DFT results

Calculations on SrCoPdAs2 (space group I-4m2) with r²SCAN yield a distance to the convex hull of 63 meV per atom, a cohesive energy of 3.95 eV atom⁻¹, a total density of states (TDOS) at E_F of 0.48 per eV per atom, a band-structure Sommerfeld coefficient γ_band of 5.65 mJ/(mol K²) and a density of 6.81 g/cc.
With r2SCAN, harmonic, we obtain for W5Si6 (space group I4/mmm) a band-edge frequency ratio f_upper/f_lower of the first phononic bandgap calculated with r2SCAN (1 if no gap exists) of 1.25, a phonon zero-point energy computed with the r2SCAN functional of 48.0 meV per atom and a harmonic vibrational entropy at 298 K from r2SCAN of 258 J/(mol K).
Calculations on hexagonal SrSnSi3O9 (space group P-6c2) with r²SCAN yield a constant-volume heat capacity at 50 K of 35 J/(mol K), a constant-volume heat capacity at 100 K of 92 J/(mol K), a constant-volume heat capacity at 200 K of 175 J/(mol K), a constant-volume heat capacity at 298 K of 228 J/(mol K), a constant-volume heat capacity at 600 K of 302 J/(mol K) and a constant-volume heat capacity at 1000 K of 330 J/(mol K).
Calculations on monoclinic Ni2IrTe4 (space group C2/m) with r²SCAN yield a distance to the convex hull of 84 meV per atom, a cohesive energy of 3.82 eV atom⁻¹, a total density of states (TDOS) at E_F of 0.52 per eV per atom, a band-structure Sommerfeld coefficient γ_band of 8.54 mJ/(mol K²), a density of 9.23 g/cc and an E_form (SOC) of -0.164 eV atom⁻¹.
With r²SCAN, we obtain for cubic VCr3 (space group Fm-3m) an isotropically averaged linear thermal expansion coefficient (TEC) at room temperature of 6.180 ppm/°C, a macroscopic Grüneisen parameter at room temperature of 1.552, a C_p at room temperature of 89.20 J/(mol K) and an absolute entropy at 298.15 K of 86.72 J/(mol K).
Calculations on monoclinic ScRe2O6 (space group P21/c) with r²SCAN yield a distance to the convex hull of 4 meV per atom, a cohesive energy of 6.30 eV atom⁻¹, a total density of states (TDOS) at E_F of 0.33 per eV per atom, a band-structure Sommerfeld coefficient γ_band of 7.02 mJ/(mol K²), a density of 8.51 g/cc and an E_form (SOC) of -2.271 eV atom⁻¹.
Calculations on Zr4NiPd3Sn4 (space group Fmm2) with PBEsol+DMFT yield a Sommerfeld parameter γ of 31.20 mJ/(mol K²).
Calculations on monoclinic ordered Mg0.25Zn0.75F2 (space group Cm) with r²SCAN yield a phonon entropy S_ph(50 K) of 6.6 J/(mol K), a phonon entropy S_ph(100 K) of 22.2 J/(mol K), a phonon entropy S_ph(200 K) of 52.8 J/(mol K), a phonon entropy S_ph(298 K) of 76.5 J/(mol K), a phonon entropy S_ph(600 K) of 124.2 J/(mol K) and a phonon entropy S_ph(1000 K) of 161.4 J/(mol K).